Task: estimate the DFT-HSE06 result for K2GeAs2 (Ibam).
Answer: cell volume V (20 atoms) 624.1 Å³